AuCoLa$_{6}$Ru$_{2}$ (space group R3) | r2SCAN meta-GGA | cell volume V (hexagonal axes): 880.8 Å³ | number of atoms in the cell: 30
Ni$_{3}$RuSi$_{4}$ (space group Pm) | PET-OMat-S (machine-learned potential) | unit cell volume (8 atoms): 100.3 Å³ | volume per atom: 12.54 Å³
AgCr$_{2}$O$_{8}$Sc (space group I-4m2) | r2SCAN meta-GGA | volume of the conventional unit cell (24 atoms): 298.0 Å³
Ge$_{6}$O$_{8}$Si (space group F-43m) | MS-B86bl | volume of the conventional unit cell (60 atoms): 1012 Å³
huanzalaite (MgO$_{4}$W) | DFT (PBEsol) | cell volume: 131.2 Å³ | number of atoms in the cell: 12
AuBa$_{4}$ (space group Pm-3m) | vdW-DF-C09 | unit cell volume (5 atoms): 245.4 Å³ | volume per atom: 49.08 Å³
Al$_{3}$Ca$_{3}$RhSi$_{2}$ (space group P-62m) | r2SCAN meta-GGA | volume of the unit cell: 178.6 Å³ | number of atoms in the cell: 9
FeMn$_{3}$ (space group P4/mmm) | r2SCAN meta-GGA | unit-cell volume (4 atoms): 54.72 Å³ | volume per atom: 13.68 Å³